Simulation summary

## YMnNiSi2 (I-4m2, tetragonal)
r²SCAN+SOC results
μ_orb of Ni (spins ∥ c): 0.022 μB
orbital magnetic moment of nickel with spins along the a axis: 0.027 μB

## Li2CoO3 (C2/m, monoclinic)
r²SCAN+SOC results
orbital moment of Co with magnetisation in the [1 0 −0.85] direction: -0.007 μB
Co orbital moment for magnetization along the b axis: 0.045 μB